{"formula": "CsRuCl6", "sg": "R-3m", "xc": "r2SCAN+rVV10", "electrons per atom (filled shells, Cs 5p)": 6.0, "band centre from the valence band top (filled shells, Cs 5p) [eV]": -6.22, "electrons per atom (filled shells, Ru 4d)": 6.0, "band centre from the valence band top (filled shells, Ru 4d) [eV]": -3.87, "electrons per atom (filled shells, Cl 3p)": 5.3, "band centre from the valence band top (filled shells, Cl 3p) [eV]": -1.83}
{"formula": "C8H7NO2S", "sg": "#14", "xc": "r2SCAN+rVV10", "electrons per atom (filled shells, N 2p)": 3.4, "band centre from the valence band top (filled shells, N 2p) [eV]": -3.09, "electrons per atom (filled shells, S 3p)": 1.6, "band centre from the valence band top (filled shells, S 3p) [eV]": -7.58}
{"formula": "Y2Fe3Al9", "sg": "#63", "xc": "r²SCAN", "electrons per atom (filled shells, Y 4d)": 2.4, "band centre from the Fermi level (filled shells, Y 4d) [eV]": -2.25, "electrons per atom (filled shells, Fe 3d)": 6.9, "band centre from the Fermi level (filled shells, Fe 3d) [eV]": -1.98, "electrons per atom (filled shells, Al 3p)": 2.2, "band centre from the Fermi level (filled shells, Al 3p) [eV]": -3.35}
{"formula": "La2Rh2Zn", "sg": "C2/c", "xc": "r²SCAN", "electrons per atom (filled shells, La 5d)": 2.3, "band centre from the Fermi level (filled shells, La 5d) [eV]": -2.33, "electrons per atom (filled shells, La 4f)": 0.2, "band centre from the Fermi level (filled shells, La 4f) [eV]": -2.00, "electrons per atom (filled shells, Rh 4d)": 8.4, "band centre from the Fermi level (filled shells, Rh 4d) [eV]": -2.43}
{"formula": "KRuH2Cl8", "sg": "#2", "xc": "r2SCAN+rVV10", "electrons per atom (filled shells, K 3p)": 6.0, "band centre from the valence band top (filled shells, K 3p) [eV]": -11.66, "electrons per atom (filled shells, Ru 4d)": 6.0, "band centre from the valence band top (filled shells, Ru 4d) [eV]": -3.59, "electrons per atom (filled shells, H 1s)": 0.4, "band centre from the valence band top (filled shells, H 1s) [eV]": -5.11}
{"formula": "Sc4Ni2PdZn", "sg": "#166", "xc": "r²SCAN", "electrons per atom (filled shells, Zn 3d)": 9.9, "band centre from the Fermi level (filled shells, Zn 3d) [eV]": -7.45}
{"formula": "Fe3Pt", "sg": "Fm-3m", "xc": "r²SCAN", "electrons per atom (filled shells, Fe 3d)": 6.7, "band centre from the Fermi level (filled shells, Fe 3d) [eV]": -3.03, "electrons per atom (filled shells, Pt 5d)": 9.0, "band centre from the Fermi level (filled shells, Pt 5d) [eV]": -4.54}
{"formula": "CrMnFeGe", "sg": "Imm2", "xc": "r²SCAN", "electrons per atom (filled shells, Cr 3d)": 5.1, "band centre from the Fermi level (filled shells, Cr 3d) [eV]": -2.27, "electrons per atom (filled shells, Mn 3d)": 5.7, "band centre from the Fermi level (filled shells, Mn 3d) [eV]": -2.76, "electrons per atom (filled shells, Fe 3d)": 6.8, "band centre from the Fermi level (filled shells, Fe 3d) [eV]": -2.72}